First-principles data

Ga5B3N6As2 [P3m1] | HSEsol | calculated band gap: 0.00 eV
monoclinic Sr2PaScBi4 [P2/m] | hybrid DFT (HSE06) | calculated band gap: 0.43 eV
orthorhombic Co6CuAg [Pmm2] | hybrid DFT (HSE06) | calculated band gap: 0.00 eV
cubic BaPdAl [P2_13] | DFT (r2SCAN) | calculated band gap: 0.00 eV
tetragonal Ra2Cu2AmNbO8 [P4/mmm] | hybrid DFT (HSE06) | calculated band gap: 1.45 eV
monoclinic C14H9ClN2 [P2_1] | r2SCAN+rVV10 | calculated band gap: 2.60 eV
ZnGa7 [Fm-3m] | DFT (r2SCAN) | calculated band gap: 0.00 eV
PbHgSeTe [P4mm] | DFT (LDA) | calculated band gap: 0.00 eV
spinel cadmium indate [Fd-3m] | DD-RSH-CAM with spin-orbit coupling | calculated band gap: 3.61 eV
rock-salt barium selenide | GW (G0W0@LDA) | calculated band gap: 2.80 eV; vs expt.: band gap = 3.7 eV
orthorhombic distrontium silicide | DFT (PBEsol) | calculated band gap: 0.25 eV
monoclinic CH5NO2 [Pc] | DD-RSH-CAM | calculated band gap: 10.24 eV